Computed values

r2SCAN, harmonic, at constant volume run on intermetallic BaPt3Zn2 (P6/mmm) finished: harmonic phonon specific heat C_ph at 298 K using the r2SCAN functional = 144.6 J/(mol K)
r2SCAN, harmonic, at constant volume run on intermetallic ThPtAl6 (P4/mmm), element: Al finished: harmonic phonon specific heat C_ph at 298 K using the r2SCAN functional = 177.6 J/(mol K)
r2SCAN, harmonic, at constant volume run on CsBaSr2Mg7Al9N16 (P1) finished: harmonic phonon specific heat C_ph at 298 K using the r2SCAN functional = 637 J/(mol K)
r2SCAN, harmonic, at constant volume run on IrSi3As3 (Cm) finished: harmonic phonon specific heat C_ph at 298 K using the r2SCAN functional = 150.5 J/(mol K)
r2SCAN+rVV10, harmonic, at constant volume run on TaS3 (tantalum sulfide) (P21/m) finished: harmonic phonon specific heat C_ph at 298 K using the r2SCAN functional = 88.0 J/(mol K)
r2SCAN, harmonic, at constant volume run on Ca2Pd4As3 (calcium palladium arsenide) (I-4m2) finished: harmonic phonon specific heat C_ph at 298 K using the r2SCAN functional = 214.2 J/(mol K)
r2SCAN, harmonic, at constant volume run on Ca3ZnGe3 (Imm2) finished: harmonic phonon specific heat C_ph at 298 K using the r2SCAN functional = 166.6 J/(mol K)
r2SCAN+rVV10, harmonic, at constant volume run on AgAl3Sb2Te2 (P-4m2), element: Ag finished: harmonic phonon specific heat C_ph at 298 K using the r2SCAN functional = 184.8 J/(mol K)
r2SCAN+rVV10, harmonic, at constant volume run on Ni2Se (nickel selenide) (Cmcm) finished: harmonic phonon specific heat C_ph at 298 K using the r2SCAN functional = 69.3 J/(mol K)
r2SCAN, harmonic, at constant volume run on intermetallic Zr2MnFe3 (R-3m) finished: harmonic phonon specific heat C_ph at 298 K using the r2SCAN functional = 138.6 J/(mol K)
r2SCAN, harmonic, at constant volume run on Cu3As (copper arsenide) (Pm-3m) finished: harmonic phonon specific heat C_ph at 298 K using the r2SCAN functional = 96.0 J/(mol K); vs experiment: Cu3As (domeykite, I-43d): heat capacity 102 J/(mol K)
r2SCAN, harmonic, at constant volume run on LiTa11Si24 (C2), element: Li finished: harmonic phonon specific heat C_ph at 298 K using the r2SCAN functional = 781 J/(mol K)